Simulation summary

| compound | space group | case | method | remark | result |
|---|---|---|---|---|---|
| Cs3Sb2 (cesium antimonide) | C2/c, #15 | - | r2SCAN+rVV10 | - | average Cs Bader charge 0.68 e; average Sb Bader charge -1.02 e |
| KSrPS4 (010) surface | Pnma, #62 | terminated by half a plane of S over KSrPS2, from the bulk band edges | HSE06 | - | surface electron affinity (EA) 2.71 eV |
| Hf4Rh4Sb3As | P-43m, #215 | - | PBEsol | - | E_form -0.96 eV atom⁻¹ |
| Sr3Mn2TiO9 (strontium manganese titanium oxide) | P-3m1, #164 | - | r2SCAN+U | - | largest phonon frequency in the Brillouin zone 820 cm⁻¹; first moment of the normalized phonon density of states 337 cm⁻¹; Debye temperature from the mean phonon frequency 646 K; maximum phonon gap 154 cm⁻¹; zero-point energy 62.6 meV per atom; cv at 298 K 0.522 J/g·K |
| PtAu2F6 (platinum gold fluoride) | P2_1/c, #14 | - | HSE06 | - | calculated energy gap 1.61 eV |
| Sr-Ag-Zn-Ga compound SrAgZn2Ga | Imm2, #44 | - | PET-OMAD-S (machine-learned potential) | - | Hill shear modulus 20.20 GPa; VRH Young's modulus 54.23 GPa; Poisson's ratio (Voigt–Reuss–Hill average) 0.343; longitudinal wave velocity of the polycrystalline aggregate 3.613 km/s; transverse acoustic velocity vT in polycrystalline form 1.768 km/s; ΘD (elastic) 216.6 K |
| Ta-Ru-Al compound Ta4Ru5Al | P4/mmm, #123 | - | r²SCAN | - | C11 416 GPa; C12 161 GPa; C13 207 GPa; C33 341 GPa; C44 88.8 GPa; C66 101 GPa |
| Ta6MoFe | I4/mmm | - | r²SCAN | - | DOS at the Fermi level (SOC included) 0.71 per eV per atom |
| K6ICl5 | C2/m | - | r2SCAN+rVV10 | - | distance between the nearest potassium and chlorine atoms 3.03 Å; distance between the nearest potassium and iodine atoms 3.35 Å |
| LiRu2(P2O7)2 | P-1, #2 | - | r²SCAN | - | main component Vzz of the EFG tensor at Li -0.27 ×10²¹ V/m²; EFG asymmetry parameter η at the Li site 0.29; unsigned quadrupole coupling constant (QCC) of Li 0.258 MHz; frequency of the uppermost Li NQR line 0.131 MHz |
| La-Mg-Au-Sn compound LaMg2Au2Sn2 | R-3m, #166 | - | r²SCAN | - | imaginary part of the interband dielectric function at 3 eV 19; imaginary part of the interband dielectric function at 5 eV 6.0 |
| amorphous SiNO (atomic ratio Si:N:O = 36.4:18.2:45.5) | - | holes trapped by the film itself, mean over sites | HSE06 | this method failed its lab check in oxides; a learned potential made the glass; HSE06 spreads holes too much in silica | effective Hubbard correlation energy U of the defect in the +1 charge state 1.36 eV |
| hexagonal cesium nickel trifluoride | P6_3/mmc, #194 | no spin | WC | doubtful: it includes the strain energy of another functional's geometry | ΔE relative to the ferromagnetic (FM) start 1206 meV per Ni atom |
| Ti6CoNi5 | C2/m | - | r²SCAN | - | magnetisation μ0M 0.14 T; spin polarization ratio at the Fermi level 9 % |
| C18H12N2S2 | P-1, #2 | at 8 GPa | PET-OMAD-S+D3(BJ) (machine-learned potential) | - | volume 7.8 A^3/atom |
| Ca-Ni-Pd-Pt compound Ca3Ni2PdPt6 | R-3m, #166 | - | r²SCAN | - | absolute local spin moment on Ni including SOC 0.63 μB |